First-principles data

[r2SCAN] monoclinic La3Zn2Si2 (C2/m): volume of the unit cell = 339.5 Å³, number of formula units Z = 2, volume per atom = 24.25 Å³
[r2SCAN] orthorhombic Na2Rh3PtB4 (C222): volume of the unit cell (Z = 4) = 564.0 Å³, volume per atom = 14.10 Å³
[HSE12s] B2 cobalt monosilicide: volume of the conventional unit cell (2 atoms) = 21.00 Å³
[r2SCAN] rhombohedral BaGdO3 (R-3c): unit cell volume (hexagonal axes, 30 atoms) = 501.9 Å³, volume per atom = 16.73 Å³
[r2SCAN+D3(BJ)] tetragonal Mg4ZnS5 (I4/m): volume of the unit cell = 340.3 Å³, number of atoms in the cell = 20
[LDA] tetragonal CuTlTe2 (I-42d): cell volume V = 484.3 Å³, number of formula units Z = 4
[PET-OMat-S (machine-learned potential)] hexagonal manganese monotelluride (remark: doubtful: it relaxed to a cell whose proportions differ from the given one's by over 8%): conventional cell volume (4 atoms) = 93.00 Å³, volume per atom = 23.25 Å³
[r2SCAN+U] trigonal AlCrSbO6 (P312): volume of the conventional unit cell (Z = 1) = 87.21 Å³
[PET-MAD-S 1.6 (machine-learned potential)] orthorhombic Ti6MnCo (Fmmm): unit cell volume (Z = 4) = 482.7 Å³
[PBEsol] orthorhombic BaSrZnBi2 (Cmc21): unit-cell volume = 687.9 Å³, number of formula units Z = 4
[mBEEF] La3Mg2Ga (P-3m1): cell volume = 170.7 Å³, number of formula units Z = 1
[PBEsol] MnPt11Ge24 (P2/m): unit-cell volume (Z = 1) = 622.8 Å³, volume per atom = 17.30 Å³
[r2SCAN] cubic CaPt2In3 (Pn-3m): unit cell volume (Z = 2) = 278.4 Å³, volume per atom = 23.20 Å³
[SCAN+rVV10] TaAuZn2 (Fm-3m): volume of the conventional unit cell (16 atoms) = 239.4 Å³
[PBEsol] cubic Laves phase SmRh2: volume of the unit cell (24 atoms) = 421.4 Å³, volume per atom = 17.56 Å³
[r2SCAN+rVV10] Ba4O3 (R-3m): unit cell volume (hexagonal axes) = 541.0 Å³, number of atoms in the cell = 21, volume per atom = 25.76 Å³